Compound, Symmetry, Theory, Remark, Result
tetragonal La2ScInO, P4/mmm, DFT-PBEsol, -, volume 22.8 Å3/atom
tetragonal Cu4Ge, I4/m, r2SCAN+SOC, -, volume 12.2 Å3/atom
Fd-3m C(100) on Pmc21 ScAlN2(010) [wurtzite (10-10)], -, r2SCAN+rVV10 with HSE06 band edges, -, valence band step from the substrate to the film 1.42 eV; conduction band step from the substrate to the film 2.51 eV
orthorhombic Y4BiTe2S, Imma, WC, -, electronic density of states near the Fermi level (within about 0.4 eV) 0.486 states/eV per atom
monoclinic Ag5MnBr12, C2/m, r2SCAN+rVV10, -, Ag 4d partial density of states at the Fermi level per eV per Ag atom 0.55; Mn 3d partial density of states at the Fermi level per eV per Mn atom 0.39; Br 4p partial density of states at the Fermi level per eV per Br atom 0.66
orthorhombic RbGaO2, Pbca, DFT-r2SCAN, -, mean Rb Bader volume 23.4 Å^3; mean Ga Bader volume 8.8 Å^3; mean O Bader volume 16.3 Å^3
crystalline W3TiN4 on amorphous ZrO2 with 2 O/nm² between them, -, r2SCAN with HSE06 band edges, a learned potential made the glass; doubtful, hole Schottky barrier 4.012 eV
amorphous W50B40Ir10, -, DFT-r2SCAN, a learned potential made the glass, density 15.9 g/cm³